Computed values

According to GGA-PBEsol, Ba2Co3Sb2O2 (I4/mmm) has a volume of the conventional unit cell (Z = 2) of 338.3 Å³ and a volume per atom of 18.80 Å³.

At the SevenNet-l3i5 (machine-learned potential) level, GaSn (Imm2) (remark: doubtful: it relaxed to a cell whose proportions differ from the given one's by over 8%) shows a volume of the conventional unit cell (Z = 6) of 284.7 Å³.

At the AM05 level, AgW3 (Fm-3m) shows a volume of the conventional unit cell of 253.6 Å³ and a number of atoms in the cell of 16.

At the HSE level, MnRuNiGa (I-4m2) shows a volume of the conventional unit cell of 104.4 Å³ and a number of formula units Z of 2.

According to GGA-PBEsol, AuCu2Ag (P4/mmm) has a volume of the conventional unit cell of 56.45 Å³, a number of atoms in the cell of 4 and a volume per atom of 14.11 Å³.

At the SevenNet-l3i5 (machine-learned potential) level, L12 LaSn3 shows a volume of the conventional unit cell of 111.5 Å³ and a number of formula units Z of 1.

According to r2SCAN+D4, GeO(SO4) (C2/c) has a volume of the conventional unit cell (28 atoms) of 307.2 Å³.

At the r²SCAN level, La2Ga2Ge3 (C2/m) shows a volume of the conventional unit cell of 665.8 Å³ and a number of formula units Z of 4.